First-principles data

| compound | space group | theory | result |
|---|---|---|---|
| HfW2NbSi4 | Pmm2 | DFT-r2SCAN | volume of the unit cell (Z = 1) 125.1 Å³ |
| N4 Ti5 | P-3m1 | DFT-r2SCAN | volume of the unit cell (9 atoms) 93.69 Å³ |